{"formula": "Ge₂Ni₂Pd", "sg": "Immm", "xc": "DFT (r2SCAN)", "average atomic basin volume of nickel from Bader analysis [Å3]": 11.3, "average atomic basin volume of palladium from Bader analysis [Å3]": 16.7, "average atomic basin volume of germanium from Bader analysis [Å3]": 14.0}
{"formula": "NaCuZrTeSe2", "sg": "Cmcm", "xc": "DFT (r2SCAN)", "interband contribution to ε2 at 0.5 eV": 1.3, "interband contribution to ε2 at 0.75 eV": 1.1, "interband contribution to ε2 at 1 eV": 2.1, "interband contribution to ε2 at 1.25 eV": 2.7, "interband contribution to ε2 at 1.5 eV": 4.7, "interband contribution to ε2 at 2 eV": 9.2}
{"formula": "Si₃Ge–amorphous Mg₀.₆Hf₀.₄O₁.₄ interface", "xc": "dielectric-dependent PBE0", "remark": "a learned potential made the glass; this method failed its lab check", "theoretical electronic band gap of the insulating layer [eV]": 6.215}
{"formula": "MnNb₈", "sg": "I4/mmm", "xc": "DFT (r2SCAN)", "ΔHf [eV per atom]": 0.0}
{"formula": "BiO₆SnY", "sg": "P321", "xc": "r²SCAN+rVV10", "mean atomic volume [A^3/atom]": 13}
{"formula": "O₁₂P₃TaTi", "sg": "R3c", "xc": "r²SCANh", "ΔHf [eV per atom]": -2.8}
{"formula": "La₂NiSb", "sg": "Pnma", "xc": "DFT-PBEsol", "mean atomic volume [A^3/atom]": 27}
{"formula": "glassy Si₃₅.₂Sc₁.₉O₄₂.₁N₂₀.₈", "xc": "a learned potential", "density [g/cm³]": 2.631, "atomic density [atoms/nm³]": 77.725, "coordination number averaged over all cations": 4.058}
{"formula": "Mg₇NiO₁₆Si₄", "sg": "P-1", "case": "temp. 300 K", "xc": "r²SCAN+U", "Λ_median of heat-carrying phonons [nm]": 32, "median speed of heat-carrying phonons [km s⁻¹]": 4.5, "median lifetime of the phonons responsible for heat conduction [ps]": 6.8}
{"formula": "Rh₃Zn", "sg": "C2/m", "xc": "DFT (r2SCAN)", "absorption cross section per particle volume (C_abs/V) for a small sphere immersed in water, 400 to 700 nm [μm²/μm³]": 9.7, "absorption cross section per particle volume (C_abs/V) for a small sphere immersed in water, 700 to 1350 nm [μm²/μm³]": 2.3}
{"formula": "Al₃Co₅Ti₂ (10-110)", "sg": "R-3m", "xc": "RPBE", "adsorption energy of atomic hydrogen at the GGA-RPBE level [eV]": -0.55, "adsorption energy of atomic nitrogen at the GGA-RPBE level [eV]": -1.58, "RPBE adsorption energy difference E_ads(H) − E_ads(N) [eV]": 1.03}
{"formula": "Be₄CdTe₅", "sg": "P-4m2", "case": "temperature: 300", "xc": "hybrid DFT (HSE06)", "lattice thermal cond. κ_latt ∥ c (T = 300 K, HSE06, Boltzmann eq.) [W m-1 K-1]": 4.64}